| Crystal | Space group | Case | Theory | Remark | RPBE adsorption energy of O [eV] | DFT-RPBE CO adsorption energy [eV] | Difference in adsorption energy (O minus CO) calculated with the RPBE functional [eV] |
|---|---|---|---|---|---|---|---|
| CuRuO2 | R-3m | (01-12) surface | RPBE | relaxed again to a volume 12% larger than its try's | 1.20 | -1.93 | 3.13 |
| rhombohedral La2Zn12Al5 intermetallic | R-3m, no. 166 | (10-11) surface plane | RPBE | - | -0.97 | -0.47 | -0.50 |